Calculated properties

r2SCAN meta-GGA predicts that the 193Ir Mössbauer spectrum of Sc3Ir2Si4 in Pnma has a mean isomer shift against Ir metal of 0.40 mm/s.
r2SCAN meta-GGA predicts that the 193Ir Mössbauer resonance in Ca2Mg3Ir2Ga in Cm, #8 has a mean isomer shift against Ir metal of 1.32 mm/s.